| Crystal | Symmetry | Theory | Result |
|---|---|---|---|
| MnP-type nickel germanide | - | PBEsol | conventional cell volume (8 atoms) 104.8 Å³; volume per atom 13.10 Å³ |
| Cu$_5$La$_5$O$_{13}$ | P4/m | r2SCAN | conventional cell volume 279.9 Å³; number of formula units Z 1 |
| MgPd16Si15 | Cm | r2SCAN | conventional cell volume (64 atoms) 951.0 Å³ |
| Li4RhO4 | I4/m | HSE06 | conventional cell volume (Z = 2) 187.1 Å³ |
| B$_2$CN$_2$ | R3m | r2SCAN | conventional cell volume (hexagonal axes) 175.8 Å³; number of formula units Z 6 |
| Tl8Ga | C2/m | PET-MAD-S 1.6 (machine-learned potential) | conventional cell volume (18 atoms) 528.4 Å³ |
| LaNiPd2Ga4 | R-3m | r2SCAN | conventional cell volume (hexagonal axes) 417.4 Å³; number of formula units Z 3 |
| SnCdCuAgS$_4$ | I$\bar{4}$ | PET-OMat-S (machine-learned potential) | conventional cell volume (16 atoms) 374.0 Å³ |